First-principles data

formula; space group; case; theory; remark; maximum zone-center phonon frequency (no LO-TO splitting) [1/cm]
Rb2Al2As2O; C2/m; -; MACE-MPA-0 (machine-learned potential); without LO-TO splitting; 816
KNa2Au3P2; R-3m; applied [1-100]–[0001] shear of +4.5%; r²SCAN; without LO-TO splitting; 358